First-principles data

Crystal  Symmetry  Method  ⟨ε2^inter⟩ (800–2500 nm)
La5Ru2Ge  I4/mcm  r²SCAN  39
La2Pt5Zn3  Ibam  r²SCAN  41
Y5GaSe4  I4/m  r²SCAN  10
Mn2Si  I4/mmm  r²SCAN  38
CeAsSe  Pnma  r²SCAN  3.2
V2NiGa  P4/mmm  r²SCAN  29
Hf3RuAl3Si2  P-62m  r²SCAN  31
MgFeRh2  P4/mmm  r²SCAN  18
Zr5Ga2Bi  I4/mcm  r²SCAN  31
SmOsSi3  I4mm  r²SCAN  23
La2SbSe5  Pbam  r2SCAN+rVV10  4.5
Mg2RhTe  Cmcm  r²SCAN  5.6